{"formula": "Cs4Pu3O10", "sg": "Amm2", "xc": "r²SCAN", "CBM effective mass [m_e]": 7.80}
{"formula": "orthorhombic lithium copper sulfide LiCuS", "sg": "Cmcm", "xc": "PBEsol", "CBM effective mass [m_e]": 0.18}
{"formula": "Rb2NaMoF6", "sg": "Fm-3m", "xc": "r2SCAN+U", "CBM effective mass [m_e]": 0.51}
{"formula": "rhombohedral ZrFeBiSrO6", "sg": "R3", "xc": "r²SCAN", "remark": "not the ground state; doubtful: two programs disagree under PBEsol", "CBM effective mass [m_e]": 3.32}
{"formula": "InSbO3", "sg": "R-3", "xc": "HSEsol", "remark": "doubtful", "CBM effective mass [m_e]": 1.30}
{"formula": "monoclinic C8H5BrN4", "sg": "P21/c", "xc": "r2SCAN+rVV10", "CBM effective mass [m_e]": 6.80}
{"formula": "monoclinic strontium bismuth niobium oxide Sr2BiNbO6", "sg": "C2/m", "xc": "PBEsol", "CBM effective mass [m_e]": 0.47}
{"formula": "C3H6O", "sg": "P21/c", "case": "at 6 GPa", "xc": "HSE06+D3(BJ)", "remark": "doubtful", "CBM effective mass [m_e]": 2.31}
{"formula": "monoclinic potassium thallium oxide KTlO", "sg": "C2/m", "case": "uniaxial [100] strain of -0.8%", "xc": "GLLB-SC", "CBM effective mass [m_e]": 0.49}
{"formula": "triclinic CuGe2O5", "sg": "P-1", "xc": "r²SCAN", "CBM effective mass [m_e]": 1.71}
{"formula": "triclinic Bi3SbP4S4", "sg": "P1", "xc": "rVV10", "CBM effective mass [m_e]": 0.20}
{"formula": "MgGe2VO6", "sg": "P21/c", "xc": "r2SCAN+U", "CBM effective mass [m_e]": 0.46}